r2SCAN gives monoclinic Ag1 Ba2 Mg2 (C2/c, No. 15) a density of 4.05 g/cm³.